We ran DFT (PBEsol) on Bi<sub>2</sub>Mg<sub>2</sub>Ca (space group P-3m1) (at 1 GPa) (remark: doubtful) and found that its electron band mass is 0.05 m_e.
We ran DFT (PBE) on AlBN<sub>2</sub> (space group Cm) and found that its electron band mass is 0.73 m_e.